Simulation summary

With r2SCAN+rVV10, we obtain for F-43m ZnSe (110) with a Fm-3m Ba<sub>2</sub>MgWO<sub>6</sub> (110) overlayer a work of separation of 0.65 J/m², a shortest distance across of 1.96 Å and an interface dipole of -1.15 eV. With r2SCAN, we obtain for magnesium niobate (MgNb<sub>2</sub>O<sub>6</sub>) (space group No. 60) an elastic constant (C44) of 79.3 GPa, an elastic constant (C55) of 98.5 GPa and an elastic constant (C66) of 69.6 GPa. Calculations on La<sub>4</sub>AsSe<sub>3</sub> (space group No. 65) with r2SCAN+rVV10 yield a reflectance (450 nm) of 20 %, a reflectance (550 nm) of 16 %, a reflectance (633 nm) of 9 % and a reflectance (650 nm) of 9 %. With r2SCAN, we obtain for Hf<sub>3</sub>Rh<sub>2</sub>In<sub>3</sub> (space group No. 189) a plasma energy of 3.7 eV, a root mean square Fermi speed of 0.50 ×10⁶ m/s, a coupling weighted logarithmic mean phonon energy of 12 meV, a coupling weighted root mean square phonon energy of 14 meV, a lambda times mean square phonon energy of 61 meV² and a phonon energy below which half of lambda lies of 12 meV.